Simulation summary

HSE06+D3 run on α-MnS in Fm-3m (remark: D3 may have made this false) finished: calculated minimum direct energy gap = 3.36 eV
hybrid DFT (HSE06) run on Ba6Cu11F34 in #2 finished: calculated minimum direct energy gap = 4.63 eV